Simulation summary

formula & space group & system & theory & static dielectric constant \\
\hline
rhombohedral AlBN2 & R3m, no. 160 & 10 GPa & DFT-PBEsol & 9.5 \\
monoclinic InGaSe3 & Cc, no. 9 & - & DFT-r2SCAN & 10.8 \\